[r2SCAN] ZnP2 [Pna21]: barrier height for polarisation switching, upper bound = 227 meV per atom, polar well depth ΔE per atom (upper bound) = 227 meV per atom, upper bound on the ideal switching field = 88.6 MV/cm, total-energy difference E(nonpolar reference) − E(polar) = 227 meV per atom
[r2SCAN] aluminum nitride (AlN) [R3m, rhombohedral]: barrier height for polarisation switching, upper bound = 335 meV per atom, polar well depth ΔE per atom (upper bound) = 153 meV per atom, upper bound on the ideal switching field = 147 MV/cm, total-energy difference E(nonpolar reference) − E(polar) = 153 meV per atom